DFT results

According to r²SCAN, Zr4InGeC2 [P-6m2] has an ε2^inter(3 eV) of 12 and an ε2^inter(5 eV) of 9.9.
At the r2SCAN with HSE06 band edges level, a calcium monovacancy in Aurivillius-phase calcium bismuth tantalate [Cmc21] shows a ZPL (e⁻ capture at q = -1) of 3.40 eV, a lattice reorganization energy λ (e⁻ capture, initial q = -1) of 1.28 eV, an average phonon energy ⟨ħω⟩ for electron trapping at a defect of charge -1 of 53 meV, a Huang–Rhys factor S (lower bound, electron capture, q = -1) of 24.0, a classical electron capture barrier ΔEb (initial charge -1) of 0.88 eV and an emission maximum assuming radiative electron capture by a center of charge -1 of 2.12 eV.
At the r2SCAN+rVV10 level, Y2Ti2O5Te2 [I4/mmm] shows a R(450 nm) of 26 %, a R(550 nm) of 27 %, a R(633 nm) of 25 % and a R(650 nm) of 24 %.
According to r2SCAN with HSE06 band edges, PdSn4 on AlN(0001) (remark: this method failed its lab check) has an Ec − EF at the interface of 2.25 eV and an EF − Ev at the interface of 3.35 eV.
According to r2SCAN + spin-orbit coupling, electrons in zircon-type ScAsO4 [I41/amd] has a maximum PF/τ at 300 K with a Seebeck coefficient of at least 100 μV/K in magnitude of 3.1 ×10¹⁰ W/(m K² s) and a maximum PF/τ at 600 K with a Seebeck coefficient of at least 100 μV/K in magnitude of 20 ×10¹⁰ W/(m K² s).
At the r²SCAN level, Pd4Au3Sb2 [C2/m] shows a hyperbolic bandwidth of 0.00 eV and a mean ε2 over 800–2500 nm (interband only, no Drude term) of 34.
According to DD-RSH-CAM, a substitutional sulfur impurity at the oxygen site (1-fold site) in AgCrO3F [C2/m] (on 1 of 12 sublattice sites) has a theoretical largest energy gap near the Fermi level of 3.080 eV and a theoretical highest occupied to lowest unoccupied eigenvalue gap of 3.080 eV.
According to HSE06 + spin-orbit coupling, conduction-band electrons in BaTeS2 [Imm2] has a peak thermoelectric power factor per relaxation time at 300 K of 8.6 ×10¹⁰ W/(m K² s), a peak thermoelectric power factor per relaxation time at 600 K of 26 ×10¹⁰ W/(m K² s) and a peak thermoelectric power factor per relaxation time at 900 K of 42 ×10¹⁰ W/(m K² s).
At the r2SCAN + spin-orbit coupling level, ScVCu4Al2 [P4/mmm] shows a MAE/V of 0.067 MJ/m³ and an E_MAE of 0.046 meV per magnetic atom.
At the r2SCAN+U level, Ni2Co(PO4)2 [P21] (calculated at 600 K) shows a 100 × F_cubic/F_harmonic at classical thermal displacements of 19, a percentage contribution of four-phonon processes to the scattering of heat-carrying phonons of 9 and a percentage contribution of tunneling to thermal conductivity of 18.
At the r2SCAN + spin-orbit coupling level, RuIn3 [P42/mnm] (remark: The undoped crystal's own electrons and holes change the coefficient by 10 μV/K or more up to 10¹⁹ per cm³ at 600 K and up to 10²⁰ at 900 K, and the second set's often at heavier doping and lower temperature too. Those values hang on the gap, and on giving electrons and holes the same relaxation time. HSE06 gives these bands a gap of 0.56 eV) shows a Sa (undoped, 300 K) of 300 μV K⁻¹, a Sa (undoped, 600 K) of 202 μV K⁻¹, a Sa (undoped, 900 K) of 168 μV K⁻¹, an undoped thermopower at 300 K with ∇T along c of 375 μV K⁻¹, an undoped thermopower at 600 K with ∇T along c of 261 μV K⁻¹ and an undoped thermopower at 900 K with ∇T along c of 166 μV K⁻¹.
At the HSE06 + spin-orbit coupling level, conduction-band electrons in AuNb(PO4)2 [C2/m] shows a S (600 K, doping 1e+18 cm⁻³) of -677 μV K⁻¹, a S (600 K, doping 1e+19 cm⁻³) of -479 μV K⁻¹, a S (600 K, doping 1e+20 cm⁻³) of -287 μV K⁻¹ and a S (600 K, doping 1e+21 cm⁻³) of -145 μV K⁻¹.
At the r²SCAN level, Pt6Cu3Al [P21/m] shows a Pt 5d PDOS at EF (states/eV/Pt atom) of 0.69, a Cu 3d PDOS at EF (states/eV/Cu atom) of 0.29 and an Al 3p PDOS at EF (states/eV/Al atom) of 0.14.
At the r²SCAN level, the MgZrCu4 (211) surface [F-43m] shows a surface energy per unit area of 1.75 J/m^2.
At the r2SCAN+U level, Ba7CuRu16O48 [Cm] shows an average volume per atom of 15.0 A^3/atom.
According to r2SCAN+rVV10, Cs2ZnSnTe4 [I-42m] has a bulk modulus K of 20 GPa.
At the r²SCAN level, Hf2NbSi2 [P4/mbm] shows a ρ × λ (worst axis) of 22.8 ×10⁻¹⁶ Ω m².
According to HSE, ilmenite lithium metaniobate (biaxial ε∥ = +2%, (11-20) plane) has a lowest optical phonon frequency at Γ (imaginary shown as negative) of 87.91 1/cm.
According to the RPA on formation and cohesion (on r2SCAN's orbitals), osmium monoboride (OsB) [I41md] has a RPA energy of formation ΔEf of -0.14 eV atom⁻¹ and a cohesive energy E_coh from ACFDT-RPA of 7.28 eV atom⁻¹.
According to r2SCAN+rVV10, K2CuNbSe4 [Fddd] has a modulus of rigidity of 10.2 GPa, an E-modulus of 26.7 GPa, a Poisson ratio of 0.31, a density ρ of 4.02 g/cm^3, an inverse volume compressibility of 21.4 GPa and a universal elastic anisotropy index of 2.1.
According to r²SCAN, Mg3CuIn [C2/m] has a Cu 3d PDOS at EF (states/eV/Cu atom) of 0.053, an In 5s PDOS at EF (states/eV/In atom) of 0.11 and an In 5p PDOS at EF (states/eV/In atom) of 0.48.
According to r2SCAN+rVV10, B24C3O2 [Cm] has a bulk modulus K of 242 GPa.
According to r²SCAN, lithium hexafluorotantalate (LiTaF6) [Fm-3m] has an energy above the hull (EAH) of 0.0 meV/atom, a cohesive energy of the solid of 5.34 eV atom⁻¹, a density ρ of 4.19 g/cm^3 and a DFT+SOC formation energy of -3.485 eV atom⁻¹.
According to r2SCAN + spin-orbit coupling, free holes in LaCuSn [P63/mmc] (remark: The undoped crystal's own electrons and holes change the coefficient by 10 μV/K or more up to 10²⁰ per cm³ at 300 K, up to 10²¹ at 600 K and up to 10²¹ at 900 K, and the second set's often at heavier doping and lower temperature too. Those values, of which some even have their sign reversed, hang on the overlap, and on giving electrons and holes the same relaxation time. r2SCAN can close a real gap. HSE06 gives these bands no gap) has a S (600 K, doping 1e+18 cm⁻³) of -20 μV K⁻¹, a S (600 K, doping 1e+19 cm⁻³) of -20 μV K⁻¹, a S (600 K, doping 1e+20 cm⁻³) of -19 μV K⁻¹ and a S (600 K, doping 1e+21 cm⁻³) of 11 μV K⁻¹.
At the r2SCANh level, BaO3 [Aea2] shows a theoretical bandgap energy of 4.06 eV.
According to r²SCAN, AlHf4N4 [I4/m] (keeping the ScHf4N4 lattice) has a lowest optical phonon frequency at Γ (imaginary shown as negative) of 43.53 1/cm.
According to r²SCAN, BaSn(PO4)2 [C2/m] has a frequency of the highest phonon mode of 1201 1/cm and a highest LO phonon frequency at Γ of 1201 1/cm.
At the r2SCAN+U level, Cr2Ti2O7 [P-1] shows a dω/dP of the highest-frequency Γ-point mode of 3.99 cm⁻¹ per GPa, a mode Grüneisen parameter of the highest-frequency zone-center phonon of 1.01, a dω/dP of the highest Raman-active mode of 3.99 cm⁻¹ per GPa, a lowest Grüneisen coefficient of Brillouin-zone-centre vibrations with frequencies exceeding 50 cm⁻¹ of -0.03, a hydrostatic bulk modulus of 199 GPa and a highest Γ-point phonon frequency without LO–TO splitting of 785 1/cm.
At the GGA-PBEsol level, Cs2KInBr4 [I4/mmm] shows a mean clamped-ion dielectric constant of 3.317 and a long-wavelength index of refraction (isotropic average) of 1.821.
At the r2SCAN with HSE06 band edges level, an oxygen self-interstitial in GaAl3O6 [P-1] (remark: further charges may be stable) shows an unpaired electron number in the q = 0 state of 0.00, an unpaired electron number in the q = -1 state of 1 and an unpaired electron number in the q = -2 state of 0.00.
According to HSE, SrCu2In2 [I4/mmm] has a theoretical bandgap energy of 0.00 eV.
At the r²SCAN level, SrCu2Sb2 [P4/nmm] shows a ρ × λ (worst axis) of 54.3 ×10⁻¹⁶ Ω m².